Within hybrid DFT (HSE06), a defect pair of a nitrogen-on-oxygen substitution and the oxygen vacancy in m-hafnium oxide is found to have a pairing energy (N_O²⁺ + V_O²⁺ → (N_O-V_O)⁴⁺, positive means attraction) of -0.40 eV, a pairing energy (N_O⁺ + V_O²⁺ → (N_O-V_O)³⁺, positive means attraction) of 0.19 eV, a pairing energy (N_O⁻ + V_O²⁺ → (N_O-V_O)⁺, positive means attraction) of 0.95 eV, a pairing energy (N_O⁻ + V_O⁺ → (N_O-V_O)⁰, positive means attraction) of 0.54 eV, a pairing energy (N_O⁻ + V_O⁰ → (N_O-V_O)⁻, positive means attraction) of 0.14 eV and a pairing energy (N_O⁻ + V_O⁻ → (N_O-V_O)²⁻, positive means attraction) of -0.13 eV.